Formula & Space group & Functional & Energy above hull [meV/atom] & Cohesive energy [eV/atom] & Density [g/cm³] & Cohesive energy with spin-orbit coupling [eV/atom] \\
\hline
NaPtO(SO$_{4}$) & C2/c, #15 & r2SCAN & 73 & 4.30 & 5.15 & 4.23 \\